According to HSE06, Y2IrSi (Amm2) (-2% uniaxial strain along [001]) has a theoretical electronic band gap of 0.0 eV.
At the revPBE+D3 level, K2WO4 (C2/m) shows a theoretical electronic band gap of 4.8 eV.
At the HSE06 level, RbCdAs (P63/mmc, #194) shows a theoretical electronic band gap of 0.5 eV.
At the HSE06 level, Cs3TaTe2Po2 (Fmm2) shows a theoretical electronic band gap of 2.1 eV.
At the HSE06 level, Lu2Te3 (lutetium sesquitelluride) (C2/m, #12) shows a theoretical electronic band gap of 1.3 eV.
At the B3LYP level, Cd5Hg2STe6 (Cm, #8) shows a theoretical electronic band gap of 1.1 eV.
At the r2SCAN level, K4TlF5 (I4/m, #87) shows a theoretical electronic band gap of 4.8 eV.
According to DSH, LiTiRhSi (F-43m) has a theoretical electronic band gap of 1.7 eV.